Simulation summary

We ran DD-RSH-CAM on H at the O position (HO) in C-type scandium sesquioxide and found that its transition level above valence band (+1/0) is 6.09 eV, its transition level below conduction band (+1/0) is 1.20 eV, its transition level above valence band (0/-1) is 6.42 eV and its transition level below conduction band (0/-1) is 0.86 eV.

When a missing P atom (VP) in zinc-blende indium monophosphide (F-43m, #216) is calculated with r2SCAN+rVV10 with HSE06 band edges (remark: further charges may be stable), the transition level above valence band (+1/-1) is 0.95 eV and the transition level below conduction band (+1/-1) is 0.47 eV.

When an Ag antisite on the Mg site (AgMg) in magnesium silver antimonide (MgAgSb) (I-4c2, #120) is calculated with DFT-HSE06, the transition level above valence band (0/-1) is 0.00 eV and the transition level below conduction band (0/-1) is 0.30 eV.

We ran DFT-HSE06 on a missing Cl atom (VCl) in SiS2-type beryllium dichloride and found that its transition level above valence band (+1/0) is 4.14 eV, its transition level below conduction band (+1/0) is 3.71 eV, its transition level above valence band (0/-1) is 5.85 eV and its transition level below conduction band (0/-1) is 2.00 eV.

When a Hf interstitial ($\mathrm{Hf_{i}}$) in Hf$_3$Ba$_2$O$_8$ (C2/m, #12) is calculated with r2SCAN with HSE06 band edges (remark: further charges may be stable), the transition level above valence band (+4/+3) is 3.95 eV, the transition level below conduction band (+4/+3) is 1.76 eV, the transition level above valence band (+3/+2) is 4.86 eV and the transition level below conduction band (+3/+2) is 0.84 eV.

When N on O's site in SmBO3 (P-1) (site 2i at 0.38 0.83 0.8) is calculated with r2SCAN with HSE06 band edges (remark: 4f levels left out), the transition level above valence band (+1/0) is 0.98 eV, the transition level below conduction band (+1/0) is 5.99 eV, the transition level above valence band (0/-1) is 2.41 eV and the transition level below conduction band (0/-1) is 4.56 eV.

When Cl at the O position (ClO) in RbZn$_2$HP$_2$O$_8$ (P-1, #2) (crystallographic site 2i, (x, y, z) = (0.46, 0.73, 0.98)) is calculated with DFT-HSE06, the transition level above valence band (+1/-1) is 3.80 eV and the transition level below conduction band (+1/-1) is 2.16 eV.

When a missing Zr atom (VZr) in antiferroelectric lead(II) zirconate is calculated with r2SCAN with HSE06 band edges (remark: further charges may be stable; The perfect crystal gains by a distortion that a defect or a carrier set off in another calculation, so it is probably unstable at 0 K, and these numbers are for the undistorted form), the transition level above valence band (+4/-2) is 0.57 eV, the transition level below conduction band (+4/-2) is 3.29 eV, the transition level above valence band (-2/-4) is 0.76 eV and the transition level below conduction band (-2/-4) is 3.10 eV.

We ran r2SCAN with HSE06 band edges on Ca at the Dy position (CaDy) in dysprosium(III) iodate (Dy(IO$_3$)$_3$) (P2$_1$/c, #14) (remark: 4f levels left out) and found that its transition level above valence band (0/-1) is 1.25 eV and its transition level below conduction band (0/-1) is 3.65 eV.

We ran DFT-HSE06 on Mg on Hf's site next to Sc on Hf's site in monoclinic HfO2 (P21/c) (remark: the host may rearrange around Mg_Hf–Sc_Hf(+1)) and found that its transition level above valence band (+1/0) is 0.44 eV and its transition level below conduction band (+1/0) is 5.24 eV.

When an Al interstitial ($\mathrm{Al_{i}}$) in SnAl$_4$Se$_7$ (Pc, #7) is calculated with DFT-HSE06, the transition level above valence band (+3/+2) is 0.90 eV, the transition level below conduction band (+3/+2) is 2.31 eV, the transition level above valence band (+2/+1) is 1.00 eV, the transition level below conduction band (+2/+1) is 2.21 eV, the transition level above valence band (+1/-1) is 2.55 eV and the transition level below conduction band (+1/-1) is 0.66 eV.

When a missing Te atom (VTe) in HgCu$_2$SiTe$_3$Se (Cm, #8) (Wyck. 2a, frac. coords. 0.64 0 0.21) is calculated with DD-RSH-CAM, the transition level above valence band (0/-1) is 0.65 eV and the transition level below conduction band (0/-1) is 0.24 eV.

When a missing Bi atom (VBi) in Bi$_3$AsTe$_6$ (R3m, #160) (Wyck. 3a, frac. coords. 0 0 0.51) is calculated with r2SCAN+rVV10 with HSE06 band edges, the transition level above valence band (+1/-3) is 0.12 eV and the transition level below conduction band (+1/-3) is 0.53 eV.

When a vacancy–N defect pair (VGa–NO) in beta-gallium sesquioxide (C2/m, #12) is calculated with PBE0 (remark: N_O–v_Ga(-4) may not be converged; N_O–v_Ga can rearrange into a lower defect), the transition level above valence band (-3/-4) is 3.96 eV.

When Sb at the Ge position (SbGe) in CaGeSiO$_5$ (C2/c, #15) is calculated with DFT-HSE06, the transition level above valence band (+1/-1) is 4.55 eV and the transition level below conduction band (+1/-1) is 1.17 eV.

We ran DFT-HSE06 on an O interstitial ($\mathrm{O_{i}}$) in anti-CdCl2-type dicesium oxide (remark: further charges may be stable) and found that its transition level above valence band (0/-2) is 1.80 eV and its transition level below conduction band (0/-2) is 0.47 eV.

We ran DFT-HSE06 on Al at the Si position (AlSi) in cadmium silicon diphosphide (CdSiP$_2$) (I-42d, #122) (remark: further charges may be stable) and found that its transition level above valence band (+1/-1) is 0.16 eV and its transition level below conduction band (+1/-1) is 1.85 eV.

When a Zr interstitial ($\mathrm{Zr_{i}}$) in Zr$_3$SiO$_8$ (I-42m, #121) is calculated with DD-RSH-CAM (remark: further charges may be stable), the transition level above valence band (+4/+2) is 4.22 eV, the transition level below conduction band (+4/+2) is 2.53 eV, the transition level above valence band (+2/+1) is 5.58 eV and the transition level below conduction band (+2/+1) is 1.17 eV.

We ran r2SCAN+rVV10 with HSE06 band edges on a missing As atom (VAs) in zinc metaarsenite (ZnAs$_2$O$_4$) (P2$_1$/c, #14) (on the 4e position, fractional coordinates 0.01, 0.73, 0.09) and found that its transition level above valence band (-1/-3) is 3.56 eV and its transition level below conduction band (-1/-3) is 1.28 eV.

We ran r2SCAN with HSE06 band edges on In at the Sn position (InSn) in Sn$_2$RuNiNb$_2$ (I-42d, #122) and found that its transition level above valence band (0/-1) is 0.01 eV and its transition level below conduction band (0/-1) is 0.56 eV.

When interstitial H in Li2HPO3·H2O (P21/c) is calculated with DFT-HSE06, the transition level above valence band (+1/-1) is 4.60 eV and the transition level below conduction band (+1/-1) is 3.31 eV.

When interstitial H in PdGeS3 (C2/m) is calculated with DFT-HSE06, the transition level above valence band (+1/-1) is 1.94 eV and the transition level below conduction band (+1/-1) is 0.28 eV.

When Li on Zn's site in Ba2ZnSb2 (Ibam) is calculated with r2SCAN+rVV10 with HSE06 band edges, the transition level above valence band (0/-1) is 0.02 eV and the transition level below conduction band (0/-1) is 0.78 eV.

We ran DFT-HSE06 on Cl on O's site in hexagonal InGaO3 (P63/mmc) (site 4f at 1/3 2/3 0.09) and found that its transition level above valence band (+1/0) is 3.25 eV and its transition level below conduction band (+1/0) is 0.02 eV.

We ran DFT-HSE06 on N at the O position (NO) in La$_2$O$_4$ (C2/m, #12) (crystallographic site 4i, (x, y, z) = (0.43, 0, 0.57)) and found that its transition level above valence band (+1/0) is 2.02 eV, its transition level below conduction band (+1/0) is 3.26 eV, its transition level above valence band (0/-1) is 2.84 eV and its transition level below conduction band (0/-1) is 2.44 eV.

We ran DFT-HSE06 on an O interstitial ($\mathrm{O_{i}}$) in BiMg$_2$O$_6$P (Pnma, #62) (remark: further charges may be stable) and found that its transition level above valence band (+1/0) is 1.06 eV, its transition level below conduction band (+1/0) is 4.02 eV, its transition level above valence band (0/-2) is 2.74 eV and its transition level below conduction band (0/-2) is 2.35 eV.

We ran DFT-r2SCAN on a vacancy–Te defect pair (VAs–TeAs) in zinc-blende gallium monoarsenide (F-43m, #216) (remark: the host may rearrange around Te_As–v_As(0); Te_As–v_As can rearrange into a lower defect) and found that its transition level above valence band (+2/0) is 0.29 eV.

We ran DFT-HSE06 on Y at the Cd position (YCd) in In$_2$CdGeAs$_4$ (I-42m, #121) and found that its transition level above valence band (+1/0) is 0.47 eV and its transition level below conduction band (+1/0) is 0.00 eV.

When Li on Zn's site in SrZn2As2 (P-3m1) is calculated with r2SCAN with HSE06 band edges, the transition level above valence band (0/-1) is 0.01 eV and the transition level below conduction band (0/-1) is 1.13 eV.

When Al at the Zn position (AlZn) in ordered Mg$_{0.25}$Zn$_{0.75}$Se (P-43m, #215) is calculated with DD-RSH-CAM, the transition level above valence band (+1/0) is 3.31 eV and the transition level below conduction band (+1/0) is 0.03 eV.

When a missing Li atom (VLi) in AlLiK$_2$P$_2$ (Ibam, #72) is calculated with r2SCAN with HSE06 band edges (remark: further charges may be stable), the transition level above valence band (0/-1) is 0.32 eV and the transition level below conduction band (0/-1) is 2.32 eV.

We ran DFT-HSE06 on a Pd antisite on the Mg site (PdMg) in Pt$_2$PdMgO$_6$ (Cmmm, #65) and found that its transition level above valence band (+1/0) is 0.56 eV, its transition level below conduction band (+1/0) is 1.61 eV, its transition level above valence band (0/-1) is 2.02 eV and its transition level below conduction band (0/-1) is 0.15 eV.